Computed values

Crystal & Space group & System & Functional & Result \\
\hline
VZrGe & I4/mmm & V–Zr exchange defect, charge: 0 & DFT-r2SCAN & site-exchange energy for two neighboring atoms 1.87 eV \\
Ba5Ti2N6 & P-1 & - & DFT-r2SCAN & mean net atomic charge of Ba from Bader analysis 1.34 e; mean net atomic charge of Ti from Bader analysis 1.91 e; mean net atomic charge of N from Bader analysis -1.75 e \\